{"compound": "Ga3BP4", "space_group": "P-43m", "method": "r2SCAN+D3(BJ)", "cell volume [Å³]": 143.0, "number of formula units Z": 1}
{"compound": "MnNiPdSe6", "space_group": "P312", "method": "rVV10", "remark": "not the ground state", "cell volume V (Z = 1) [Å³]": 183.6}
{"compound": "HfZrTi2O8", "space_group": "Pm", "method": "PET-OMat-S (machine-learned potential)", "cell volume [Å³]": 228.5, "number of formula units Z": 1}
{"compound": "B₃P₂As", "space_group": "No. 156", "method": "PET-OMAD-S (machine-learned potential)", "unit-cell volume (Z = 1) [Å³]": 73.37}